DFT results

SrFeSn2Ge (I4mm) was studied in DFT-r2SCAN, where its magnetic moment equals 0.4 μB/atom.
Within DFT-r2SCAN, CdSb₂O₄ (#135) is found to have a magnetic moment of 0.0 μB/atom.
Ba₄EuPt₃O₁₂ (#12) was studied in DFT-r2SCAN, where its magnetic moment equals 0.2 μB/atom.
The (100) surface of MoRh2Co (I4/mmm) (7.5 Å film) was studied in DFT (LDA), where its magnetic moment equals 0.3 μB/atom.